{"formula": "PaCo3B2", "sg": "P6/mmm", "xc": "GGA-PBEsol", "heat of formation [eV per atom]": -0.60}
{"formula": "ferroelectric sodium nitrite", "case": "-1% biaxial strain in the (010) plane", "xc": "GGA-PBEsol", "E(ε) − E(0) [meV/atom]": 0.744, "average in-plane stress (tensile positive) [GPa]": -0.539}
{"formula": "CaNiGe", "sg": "P213", "xc": "r²SCAN", "calculated density [g cm⁻³]": 4.76, "energy relative to competing phases [meV/atom]": 20, "cohesive energy per atom [eV per atom]": 4.09, "density of states at the Fermi level [per eV per atom]": 0.24}
{"formula": "Na6Ge2O7", "sg": "P1", "xc": "a learned potential, on a structure that the potential relaxed and DFT didn't", "V_MLIP (MLIP-relaxed geometry, not DFT-relaxed) [Å³ per atom]": 14.81, "MLFF formation energy E_form of the MLFF-optimised structure without DFT re-optimisation [eV per atom]": -1.976, "machine-learned force field energy above the hull of competing phases (MLFF-optimised geometry, not optimised by DFT) [meV/atom]": 41}
{"formula": "Cs3V2Cl9", "sg": "P63/mmc", "xc": "r2SCAN+U", "calculated density [g cm⁻³]": 3.24, "energy relative to competing phases [meV/atom]": -30}
{"formula": "orthorhombic hafnium niobium nitride (Hf3Nb5N8)", "sg": "Pmm2, No. 25", "case": "As at the N position (AsN) (site 2 of 4), 1 in 16", "xc": "r²SCAN", "mean density of states in a window of roughly ±0.4 eV centred on EF [states/eV per atom]": 0.302}
{"formula": "orthorhombic RbF·H2O", "sg": "Cmce, No. 64", "xc": "DD-r2SCANH with spin-orbit coupling", "theoretical band gap Eg [eV]": 10.50}
{"formula": "monoclinic nickel boride (Ni7B2)", "sg": "C2/c, No. 15", "xc": "r²SCAN", "remark": "the magnetic order is undecided", "net magnetic moment μ [μ_B/atom]": 0.07}